DFT results

When Cu2Te [Fm-3m] is calculated with rev-vdW-DF2, the volume of the conventional unit cell is 232.0 Å³ and the number of formula units Z is 4.